| Crystal | Space group | Case | Method | Remark | Surface energy [J/m2] |
|---|---|---|---|---|---|
| Fr2BiF6 | P-3m1 | (10-11) face, 7.6 Å thin film | r2SCAN+SOC | doubtful: it includes the strain energy of another functional's geometry | 0.2 |
| SrCoGa4 | Pmma | (101) face, top layer a half layer of Ga, then Sr | DFT-r2SCAN | - | 1.1 |
| PrPt | Cmcm | (001) face, top layer PrPt, then PrPt | DFT-r2SCAN | - | 1.2 |
| BaIrGeO6 | P312 | (11-20) face, 7.7 Å thin film | DFT-HSE06 | not the ground state; doubtful: it includes the strain energy of another functional's geometry | 0.6 |
| antiperovskite Fe3ZnC | - | (111) face | DFT-r2SCAN | - | 2.1 |
| carlfriesite (CaTe3O8) | - | (100) face | DFT-r2SCAN | - | 0.6 |
| Pd5CuGa6 | Cmmm | (010) face, 6.5 Å thin film | DFT-HSE06 | doubtful: it includes the strain energy of another functional's geometry | 0.9 |
| Fe5B2 | Cmmm | (131) face | r2SCAN+rVV10 | - | 3.0 |
| LaOH | R-3m | (11-20) face, 6.0 Å thin film | DFT-HSE06 | - | 0.9 |
| SrCuAl3 | I4mm | (110) face | DFT-r2SCAN | - | 1.1 |
| Th2HgTe | Fm-3m | (321) face | r2SCAN+rVV10 | - | 1.0 |
| CaVO3 | R-3c | (10-11) face, top layer a half layer of CaO, then O | DFT-r2SCAN | - | 1.2 |
| YCuIn | P-62m | (0001) face | DFT-r2SCAN | - | 1.3 |
| BaInGe | P3m1 | (11-20) surface, 9.1 Å film | DFT-r2SCAN | - | 0.6 |
| BaNiAuP | P4/nmm | (100) face, 7.7 Å thin film | DFT-HSE06 | doubtful: it includes the strain energy of another functional's geometry | 0.7 |
| Na2BiSbS4 | P21/m | (110) surface | DFT-r2SCAN | - | 0.3 |